DFT results

Crystal	Space group	Method	S_vib(50 K) [J/(mol K)]	S_vib(100 K) [J/(mol K)]	S_vib(200 K) [J/(mol K)]	S_vib(298 K) [J/(mol K)]	S_vib(600 K) [J/(mol K)]	S_vib(1000 K) [J/(mol K)]
BaAu2SnSeS3	#1	r2SCAN+rVV10	70.4	147.2	255.2	327.2	462.4	563.2